We ran DFT-LDA on GaAlNP (space group P3m1, #156) and found that its cell volume V (Z = 2) is 118.6 Å³ and its volume per atom is 14.82 Å³.
We ran GGA-PBEsol on In₂AlGa₅Sb₂As₆ (space group Fmm2, #42) and found that its cell volume V is 1635 Å³, its number of formula units Z is 4 and its volume per atom is 25.55 Å³.
We ran GGA-PBEsol on Mg₂OsRuO₈ (magnesium osmium ruthenium oxide) (space group P2, #3) (remark: doubtful) and found that its cell volume V (12 atoms) is 129.2 Å³ and its volume per atom is 10.76 Å³.
We ran LAK on zinc-blende SiGe (space group F-43m) and found that its cell volume V (8 atoms) is 177.2 Å³ and its volume per atom is 22.15 Å³.
We ran r2SCAN meta-GGA on TaNiGe (tantalum nickel germanide) (space group Pnma, #62) and found that its cell volume V is 167.6 Å³, its number of atoms in the cell is 12 and its volume per atom is 13.97 Å³.
We ran GGA-PBE on indium phosphide and found that its cell volume V (Z = 4) is 213.2 Å³.
We ran HISS+SOC on HfW₂N₂ (hafnium tungsten nitride) (space group Immm, #71) and found that its cell volume V is 117.4 Å³, its number of atoms in the cell is 10 and its volume per atom is 11.74 Å³.
When NaAg₂PS₄ (space group P-42₁m, #113) is calculated with PBE+D4, the cell volume V is 359.4 Å³ and the number of atoms in the cell is 16.
When the Mg-Sn compound MgSn₃ (space group Pm-3m, #221) is calculated with r2SCAN meta-GGA, the cell volume V is 101.8 Å³, the number of atoms in the cell is 4 and the volume per atom is 25.45 Å³.
When CdMnTeO₆ (space group P-31c, #163) is calculated with r²SCAN+U, the cell volume V is 214.6 Å³ and the number of formula units Z is 2.
We ran GGA-PBEsol on beta-uranium(VI) oxide (space group P2₁, #4) and found that its cell volume V is 606.4 Å³, its number of formula units Z is 10 and its volume per atom is 15.16 Å³.
When ZrIrP (zirconium iridium phosphide) (space group Pnma, #62) is calculated with r2SCAN meta-GGA, the cell volume V is 184.5 Å³, the number of formula units Z is 4 and the volume per atom is 15.37 Å³.
We ran r2SCAN meta-GGA on the Sr-Mg-Rh compound SrMg₁₁Rh (space group C2/m, #12) and found that its cell volume V (Z = 2) is 599.8 Å³ and its volume per atom is 23.07 Å³.
We ran DFT-LDA on SrSc₂ZrO₆ (strontium scandium zirconium oxide) (space group P-3m1, #164) and found that its cell volume V is 130.6 Å³ and its number of formula units Z is 1.
We ran rev-vdW-DF2 on MoSeTe (space group P-6m2, #187) and found that its cell volume V (6 atoms) is 137.0 Å³.
We ran DFT-LDA on Pb₂CGe (space group Pmn2₁, #31) and found that its cell volume V (8 atoms) is 187.0 Å³.
When the Sc-Os-Au compound Sc₃Os₂Au (space group P4/mmm, #123) is calculated with r²SCAN+SOC, the cell volume V is 103.6 Å³, the number of atoms in the cell is 6 and the volume per atom is 17.27 Å³.
When HfOS (space group P4/nmm) is calculated with SevenNet-0 (machine-learned potential), the cell volume V (Z = 2) is 81.37 Å³.
We ran r2SCAN meta-GGA on Sr₃GeO₄ (space group P2₁/m, #11) and found that its cell volume V (16 atoms) is 268.2 Å³.
When wurtz-stannite Ag₂CdSiS₄ is calculated with r²SCAN+D4, the cell volume V is 350.9 Å³ and the number of formula units Z is 2.
When Heusler ScNi₂Sn (space group Fm-3m, #225) is calculated with optB86b-vdW, the cell volume V is 240.6 Å³ and the number of formula units Z is 4.
When RbMnBr₂Cl₂ (space group R-3, #148) is calculated with GGA-PBE, the cell volume V (hexagonal axes) is 1842 Å³ and the number of atoms in the cell is 54.
When Pb₃FeSn₁₂Te₁₆ (lead iron tin telluride) (space group R3m, #160) is calculated with r²SCAN+rVV10, the cell volume V (hexagonal axes) is 3031 Å³, the number of atoms in the cell is 96 and the volume per atom is 31.57 Å³.
When InGaAlAs₃ (indium gallium aluminum arsenide) (space group Pmm2, #25) is calculated with GFN1-xTB (tight binding), the cell volume V is 282.7 Å³, the number of atoms in the cell is 12 and the volume per atom is 23.56 Å³.